Simulation summary

According to PET-MAD-S 1.6 (machine-learned potential), Y6As2SbBi3 in C2/m has a unit-cell volume (24 atoms) of 691.8 Å³ and a volume per atom of 28.82 Å³.

According to HSEsol, SnBa3O in P6_3/mmc has a unit cell volume (Z = 2) of 317.5 Å³.

At the r2SCAN+rVV10 level, GeAs2Te4 in R-3m shows a unit cell volume (hexagonal axes, Z = 3) of 577.3 Å³.

At the HSE06 level, InPtTa in F-43m shows a volume of the conventional unit cell of 239.7 Å³ and a number of atoms in the cell of 12.

According to rev-vdW-DF2, CuSb4AlTe8 in C2/m has a unit cell volume (28 atoms) of 828.8 Å³.

At the SevenNet-0 (machine-learned potential) level, La2Ba2O2Se3 in C2/m shows a volume of the unit cell (Z = 2) of 514.7 Å³ and a volume per atom of 28.59 Å³.

At the OFR2 level, Zn4RuLu in F-43m shows a unit cell volume (Z = 4) of 353.3 Å³ and a volume per atom of 14.72 Å³.

According to LDA, alpha-Ti in P6_3/mmc has a unit cell volume (2 atoms) of 32.35 Å³ and a volume per atom of 16.18 Å³.

At the PBE+D4 level, B1 AgF shows a unit cell volume of 122.0 Å³ and a number of atoms in the cell of 8.

At the MS2 level, Sc6C in P-31m shows a unit-cell volume (Z = 1) of 154.7 Å³.

According to PBE, SnRuSr2O6 in I4/m (remark: not the ground state) has a unit cell volume (Z = 2) of 264.1 Å³ and a volume per atom of 13.20 Å³.

At the HSE06 level, Au2Ca4AsP in P2/m shows a conventional cell volume (8 atoms) of 222.4 Å³.

At the optB88-vdW level, BiAgO2 in P4mm shows a conventional cell volume (4 atoms) of 62.51 Å³.

At the PBE level, SnTl2F6 in P-3m1 shows a unit cell volume (Z = 1) of 165.8 Å³ and a volume per atom of 18.42 Å³.

At the HSE06 level, dolomite-type SrMgC2O6 shows a conventional cell volume (hexagonal axes) of 346.8 Å³ and a number of formula units Z of 3.

At the r²SCAN level, Hf3CN2 in C2/m shows a volume of the conventional unit cell of 141.8 Å³, a number of formula units Z of 2 and a volume per atom of 11.82 Å³.

According to r²SCAN, HoPO4 in I4_1/amd has a cell volume V of 282.2 Å³, a number of formula units Z of 4 and a volume per atom of 11.76 Å³.

According to HSE06, Rb5CsC2O6F2 in Pm has a volume of the conventional unit cell (16 atoms) of 320.6 Å³ and a volume per atom of 20.04 Å³.

At the PBEsol level, ReHf in Pm-3m shows a volume of the unit cell (2 atoms) of 34.04 Å³ and a volume per atom of 17.02 Å³.

At the PBEsol+D3 level, LuNaS2 in R-3m shows a volume of the conventional unit cell (hexagonal axes, Z = 3) of 247.5 Å³ and a volume per atom of 20.62 Å³.

At the r2SCAN+U level, Zr2MoO6 in P-1 shows a unit cell volume of 102.2 Å³ and a number of atoms in the cell of 9.

At the PBE level, SbPO4 in P2_1/m shows a unit cell volume (12 atoms) of 179.3 Å³ and a volume per atom of 14.94 Å³.

According to SevenNet-l3i5 (machine-learned potential), AgNi2Si in P4/mmm has a unit cell volume (Z = 1) of 50.71 Å³.

At the PBEsol level, WTaO4 in Cmmm shows a cell volume (12 atoms) of 136.2 Å³.